AgBa2Fe2N3 (Cc, No. 9) by SCAN+rVV10 -> net moment per formula unit 0.00 μB
CaCuP (P6_3/mmc, No. 194) by r²SCAN -> net moment per formula unit 0.00 μB
Nd2CN2O2 (P-3m1, No. 164) by TASK (remark: other calculations of this phase find no net moment) -> net moment per formula unit 6.00 μB
cinnabar-type mercuric telluride by HSE06+D3 -> net moment per formula unit 0.00 μB
fct iron platinum by MS2 -> net moment per formula unit 3.40 μB
Th2Pt2In (P4/mbm, No. 127) by r²SCAN -> net moment per formula unit 0.00 μB
CeRh4In3 (Cmmm, No. 65) by PBE -> net moment per formula unit 0.00 μB
Sr2YRhO6 (Fm-3m) by r²SCAN -> net moment per formula unit 2.0 μB
Co2GaF7 (P63/mmc) by r²SCAN+U -> net moment per formula unit 0.00 μB
FeRh2Al (P4/mmm, No. 123) by PBEsol+SOC (remark: other calculations of this phase find no net moment) -> net moment per formula unit 4.18 μB
β1-NdMg3 by r²SCAN (remark: 4f moments left out) -> net moment per formula unit 0.00 μB
LiCuSe (P4/nmm, No. 129) by r²SCAN -> net moment per formula unit 0.00 μB
Hf3Cr2C2N3 (R3m, No. 160) by MS-B86bl (remark: another spin order may be lower) -> net moment per formula unit 4.01 μB
TlYS2 (R-3m, No. 166) by r²SCAN -> net moment per formula unit 0.00 μB
Li2Y2Ge2Mo9O24 (R3m) by r²SCAN -> net moment per formula unit 0.00 μB
Nb4VTe4 (I4/m, No. 87) by r²SCAN -> net moment per formula unit 0.00 μB
aluminium oxyfluoride (I4_1md, No. 109) by r²SCAN+D4 -> net moment per formula unit 0.00 μB
åkermanite-type Ba2CoGe2O7 by r²SCAN+U -> net moment per formula unit 0.00 μB
caesium metavanadate (Pbcm, No. 57) by r²SCAN+U -> net moment per formula unit 0.00 μB
NaMgCl3 (Pnma, No. 62) by r²SCAN -> net moment per formula unit 0.00 μB
Nb3Co8 (C2/m, No. 12) by PBE (remark: another spin order may be lower) -> net moment per formula unit 5.80 μB
PbBi2Po2S2 (R-3m, No. 166) by r²SCAN+rVV10 -> net moment per formula unit 0.00 μB
W31Zn (Fm-3m, No. 225) by r²SCAN -> net moment per formula unit 0.00 μB
LaMnSi2 (Cmcm, No. 63) by PBE (remark: other calculations of this phase find no net moment) -> net moment per formula unit 1.90 μB
ZnGa4P4S (R3m, No. 160) by r²SCAN -> net moment per formula unit 0.00 μB
Cs2PtAs2 (Cmcm) by r²SCAN -> net moment per formula unit 0.00 μB
Cs2MoOBr5 (I4mm, No. 107) by PBEsol+SOC (remark: another spin order may be lower) -> net moment per formula unit 1.00 μB
FePt4Pd (P4/mmm, No. 123) by r²SCAN -> net moment per formula unit 4.54 μB
Mn3Co5 (Pmm2, No. 25) by PBEsol (remark: another spin order may be lower) -> net moment per formula unit 1.79 μB
Au2TlSn2 (I4/mmm, No. 139) by r²SCAN+rVV10 -> net moment per formula unit 0.00 μB
Pd6B (R-3, No. 148) by r²SCAN -> net moment per formula unit 0.00 μB
CuSe2Br (P2_1/c, No. 14) by r²SCAN+rVV10 -> net moment per formula unit 0.00 μB